crystal & symmetry & functional & remark & total magnetic moment per formula unit [μB] \\
\hline
tetragonal LaMoN₂H & P4/mmm & r2SCAN meta-GGA & - & 0.00 \\
orthorhombic ScTe₅ & Cmcm & HSE06 hybrid DFT & - & 0.00 \\
rhombohedral Co₃Zn & R3̄m & DFT (PBEsol) & another spin order may be lower & 4.39 \\
tetragonal bismuth manganite (BiMnO₃) & P4mm & rev-vdW-DF2 & - & 3.83 \\
GaRuO4 & P-421m & r2SCAN meta-GGA & - & 0.00 \\
Heusler Ru2MnGa & Fm-3m & SCAN & in its own antiferromagnetic order & 0.00 \\
tetragonal K₂SrP₄O₁₂ & I4̄ & HSE06 hybrid DFT & - & 0.00 \\
monoclinic Sn₂GeO₄ & P2/c & r2SCAN+rVV10 & - & 0.00 \\